DFT results

r2SCAN+rVV10 predicts that C7H11NO7 [No. 4] has a N-site Vzz of 2.79 ×10²¹ V/m², an EFG asymmetry parameter η at the N site of 0.27, a size of the N NMR quadrupolar coupling CQ of 1.38 MHz and a maximum nitrogen nuclear quadrupole resonance (NQR) frequency of 1.13 MHz.

r2SCAN predicts that CaNiAl3 intermetallic [No. 62] has a Ca-site Vzz of 1.95 ×10²¹ V/m², an EFG asymmetry parameter η at the Ca site of 0.52, a size of the Ca NMR quadrupolar coupling CQ of 1.92 MHz, a maximum calcium nuclear quadrupole resonance (NQR) frequency of 0.401 MHz, a Ni-site Vzz of 2.07 ×10²¹ V/m² and an EFG asymmetry parameter η at the Ni site of 0.97.

r2SCAN gives V2Ni3Pd4 intermetallic [No. 12] a V-site Vzz of 0.85 ×10²¹ V/m², an EFG asymmetry parameter η at the V site of 0.16, a size of the V NMR quadrupolar coupling CQ of 1.07 MHz and a maximum vanadium nuclear quadrupole resonance (NQR) frequency of 0.228 MHz.

r2SCAN+rVV10 gives potassium thallium silver iodide (KTlAg2I4) [No. 23] an Ag-site Vzz of -14.9 ×10²¹ V/m², an EFG asymmetry parameter η at the Ag site of 0.14, an I-site Vzz of 30.9 ×10²¹ V/m², an EFG asymmetry parameter η at the I site of 0.43, a size of the I NMR quadrupolar coupling CQ of 514 MHz and a maximum iodine nuclear quadrupole resonance (NQR) frequency of 149 MHz.